DFT results

Eu4Ir [I41/amd]
functional: r2SCAN
unit-cell volume (20 atoms): 692.4 Å³

ordered Ge₀.₅Si₀.₅O₂ [I4̄m2, No. 119]
functional: rigid-ion Morse (force field)
unit-cell volume (12 atoms): 114.9 Å³

WO₂ (tungsten dioxide) [Fm3̄m, No. 225]
functional: HSE06
unit-cell volume (Z = 4): 116.3 Å³

Hg₃O(AsO₄) [P2₁/c, No. 14]
functional: r2SCAN
unit-cell volume (Z = 4): 573.8 Å³

3R-molybdenum diselenide
functional: PET-OMAD-S+D3(BJ) (machine-learned potential)
unit-cell volume (hexagonal axes): 167.4 Å³
number of formula units Z: 3

Zr₂InN [R3m, No. 160]
functional: SG4
unit-cell volume (hexagonal axes): 204.7 Å³
number of formula units Z: 3

Cs₃Cu₈Se₆ [C2/m, No. 12]
functional: PBE
unit-cell volume: 787.8 Å³
number of formula units Z: 2
volume per atom: 23.17 Å³

AlLa2Y [I-4m2]
functional: PBEsol
unit-cell volume: 224.1 Å³
number of formula units Z: 2

Hf2RhCu [P4/mmm]
functional: PBEsol
unit-cell volume: 66.49 Å³
number of atoms in the cell: 4

CdInBr₃ [Cmcm, No. 63]
functional: r2SCAN+rVV10
unit-cell volume (Z = 4): 591.6 Å³
volume per atom: 29.58 Å³

WMo₅N₆ [C2/m, No. 12]
functional: r2SCAN
unit-cell volume: 240.5 Å³
number of atoms in the cell: 24

Sn₃SiC₄ [P4̄3m, No. 215]
functional: TPSS
unit-cell volume: 117.3 Å³
number of formula units Z: 1

YB [R3̄m, No. 166]
functional: HSE06
unit-cell volume (hexagonal axes): 205.7 Å³
number of atoms in the cell: 12

pyrite-type palladium diselenide
functional: r2SCAN
unit-cell volume (Z = 4): 242.6 Å³

karrooite (magnesium dititanate) [Cmcm, No. 63]
functional: r2SCAN+U
unit-cell volume (32 atoms): 364.8 Å³

WSe₂ (tungsten diselenide) [P6̄m2, No. 187]
functional: r2SCAN+rVV10
unit-cell volume: 124.3 Å³
number of formula units Z: 2

SrPd2P4 [I4/mmm]
functional: r2SCAN
unit-cell volume (Z = 2): 271.4 Å³

YFe₂B₂ [I4/mmm, No. 139]
functional: r2SCAN
unit-cell volume: 119.1 Å³
number of formula units Z: 2

ordered CdS₀.₇₅Se₀.₂₅ [Pmm2, No. 25]
functional: r2SCAN
unit-cell volume: 209.6 Å³
number of atoms in the cell: 8
volume per atom: 26.20 Å³

Fr₂AsCl₅ [I4mm, No. 107]
functional: TPSS
unit-cell volume (Z = 2): 632.1 Å³

Cd₂WS₄Cl₂ [C222, No. 21]
functional: r2SCAN+rVV10
unit-cell volume (18 atoms): 486.4 Å³
volume per atom: 27.02 Å³

La₂MgSnO₆ [R3̄, No. 148]
functional: r2SCANh
unit-cell volume (hexagonal axes, Z = 3): 384.3 Å³

In3Ga2P2Sb3 [R3m]
functional: HSE06
unit-cell volume (hexagonal axes): 866.5 Å³
number of formula units Z: 3

TiCu3 [Fm-3m]
functional: PBEsol
unit-cell volume: 198.8 Å³
number of atoms in the cell: 16
volume per atom: 12.43 Å³

TiWC [Pmn21]
functional: PET-OMAD-S (machine-learned potential)
unit-cell volume: 73.81 Å³
number of formula units Z: 2

Sn7S6Se [R-3]
functional: mBEEF
unit-cell volume (hexagonal axes): 1059 Å³
number of formula units Z: 3

CsFeNbO₄ [I4̄, No. 82]
functional: r2SCAN+rVV10
unit-cell volume (Z = 2): 290.6 Å³
volume per atom: 20.76 Å³

InAlO₃ [R32, No. 155]
functional: SevenNet-0 (machine-learned potential)
unit-cell volume (hexagonal axes): 327.4 Å³
number of formula units Z: 6

CoPt [P4/nmm, No. 129]
functional: SevenNet-0 (machine-learned potential)
unit-cell volume (Z = 2): 55.44 Å³
volume per atom: 13.86 Å³

CaLaPt₂As₂ [P3̄m1, No. 164]
functional: HSE06
unit-cell volume (Z = 1): 131.5 Å³
volume per atom: 21.91 Å³

Ba₂VO₄ [P2₁/c, No. 14]
functional: r2SCAN+U+rVV10
unit-cell volume (Z = 4): 476.0 Å³

Ba3SnTi2O9 [Cmm2]
functional: PBEsol
unit-cell volume: 398.7 Å³
number of atoms in the cell: 30